DFT results

Task: estimate the r2SCAN+rVV10 result for Hg₃Cs₂I₈ (space group Cm, monoclinic).
Answer: per-atom electron population of the occupied Cs(5p) states 6.0, normalized first moment of the occupied Cs 5p projected density of states about the VBM -7.37 eV, per-atom electron population of the occupied Hg(5d) states 10, normalized first moment of the occupied Hg 5d projected density of states about the VBM -6.12 eV, per-atom electron population of the occupied I(5p) states 5.5 and normalized first moment of the occupied I 5p projected density of states about the VBM -1.28 eV

Q: What does r²SCAN give for Ti2GaSi (space group Amm2)?
A: The ε2^inter(0.5 eV) is 35, the ε2^inter(0.75 eV) is 35, the ε2^inter(1 eV) is 28, the ε2^inter(1.25 eV) is 26, the ε2^inter(1.5 eV) is 22 and the ε2^inter(2 eV) is 20.

Task: estimate the PBEsol+D3(BJ) result for In2Si2O7 (space group Fd-3m).
Answer: theoretical max. energy gap near EF 1.935 eV and theoretical highest occupied to lowest unoccupied eigenvalue gap 1.935 eV

Q: What does HSE06 give for KAtCl₄ (space group I4/mcm, tetragonal)?
A: The theoretical direct band gap is 3.31 eV, the theoretical band gap with SOC is 3.40 eV and the theoretical smallest same-k valence-to-conduction gap with SOC is 3.42 eV.

Task: estimate the HSE06 result for NiTi (space group Pmma, orthorhombic) (lattice parameters set to TiPd values).
Answer: min. optical phonon freq. at Γ (imag. as negative) -101.8 cm-1

Task: estimate the r2SCAN+U result for BaMnAs₂O₈ (space group C2/m, monoclinic).
Answer: V/N 14.0 A^3/atom

Task: estimate the the study of adsorption in HSE06 (starting from r2SCAN's structures) result for the (11-20) surface of NaBaAgH4 (space group P3m1).
Answer: energy of adsorption of CO from the Heyd–Scuseria–Ernzerhof (HSE06) functional -0.21 eV

Q: What does r2SCAN+rVV10 give for PaK₂Cl₆ (space group C2/m, monoclinic)?
A: The electron effective mass along b is 11 m_e, the electron effective mass along a direction 3° from the reciprocal axis c* is 14 m_e and the electron m* at 3° relative to the a axis is 19 m_e.

Task: estimate the HSE06 + spin-orbit coupling result for n-type conduction in Zr₂La₂O₇ (space group Fd3̄m, cubic).
Answer: (PF/τ)_max (300 K) 3.4 ×10¹⁰ W/(m K² s), (PF/τ)_max (600 K) 7.9 ×10¹⁰ W/(m K² s) and (PF/τ)_max (900 K) 11 ×10¹⁰ W/(m K² s)

Task: estimate the r²SCAN result for CaRuIrC2 (space group I-4m2).
Answer: N(EF) including spin-orbit coupling 0.39 per eV per atom and cohesive energy with SOC 5.82 eV/atom

Task: estimate the r²SCAN result for Sn₃VHf₄ (space group I4/mcm, tetragonal).
Answer: V/N 20.8 A^3/atom

Q: What does PBEsol+DMFT give for FeKO₃ (space group Pm3̄m, cubic)?
A: The long-time d-shell moment in the paramagnet (maximum over sites) is 2.941 μ_B and the maximum instantaneous local moment of a d shell is 3.213 μ_B.

Task: estimate the r²SCAN result for SnZrHfO₆ (space group P3m1, trigonal).
Answer: theoretical density 8.229 g cm⁻³, mean distance to the closest neighbouring atom 2.185 Å, lattice parameter along the a axis 3.554 Å, unit-cell parameter c 8.936 Å and average Sn-site bond length (8 nearest neighbors) 2.199 Å

Task: estimate the r²SCAN result for Zn₃NiMg₄ (space group P4/mmm, tetragonal).
Answer: ρλ figure of merit along the worst transport axis 13.1 ×10⁻¹⁶ Ω m²

Task: estimate the r²SCAN result for Y8Ge3Se4S (space group R-3m).
Answer: K0 76 GPa

Q: What does r2SCAN+rVV10 give for AlIn₂N₃ (space group Imm2, orthorhombic)?
A: The theoretical band gap is 0.91 eV.